Calculated properties

Pt5PbP [P4/mmm] by GAM => unit cell volume 116.3 Å³, number of formula units Z 1, volume per atom 16.62 Å³
AlMo7 [P4/mmm] by PBEsol => volume of the unit cell (8 atoms) 121.7 Å³
ZrTiSi2 [Pmmm] by LDA => unit-cell volume 61.76 Å³, number of atoms in the cell 4
Ca1 Cu2 Se2 [P-3m1] by HSEsol => unit cell volume (5 atoms) 95.78 Å³, volume per atom 19.16 Å³